DFT results

| compound | symmetry | functional | mean interband ε″ (800–2500 nm) |
|---|---|---|---|
| Zr6PdBi2 | P-62m | r2SCAN | 34 |